DFT results

tetragonal In<sub>3</sub>Hg<sub>2</sub>Li<sub>3</sub>Se<sub>8</sub> in P-4, tetragonal
functional: PBEsol
unit-cell volume (16 atoms): 424.6 Å³

tetragonal ordered Sn<sub>0.875</sub>Si<sub>0.125</sub> in I-42m, tetragonal
functional: r²SCAN
unit-cell volume: 419.8 Å³
number of atoms in the cell: 16
volume per atom: 26.24 Å³

monoclinic B<sub>5</sub>N<sub>2</sub>SbPAs in Cm, monoclinic
functional: r2SCAN+SOC
unit-cell volume (20 atoms): 212.2 Å³

pyrite-type titanium(IV) oxide
functional: MACE-MPA-0 (machine-learned potential)
unit-cell volume: 117.7 Å³
number of formula units Z: 4
volume per atom: 9.812 Å³

BaSe3 in P-421m
functional: LDA
unit-cell volume (Z = 2): 208.1 Å³

monoclinic thallium(I) metavanadate in P2<sub>1</sub>/m, monoclinic
functional: r2SCAN+rVV10
unit-cell volume (20 atoms): 322.8 Å³

tetragonal Ca<sub>2</sub>SbAs<sub>2</sub> in P4/mbm, tetragonal
functional: r2SCAN+rVV10
unit-cell volume: 245.5 Å³
number of formula units Z: 2

triclinic WHBr<sub>6</sub> in P-1, triclinic
functional: r2SCAN+U+rVV10
unit-cell volume: 217.9 Å³
number of formula units Z: 1
volume per atom: 27.24 Å³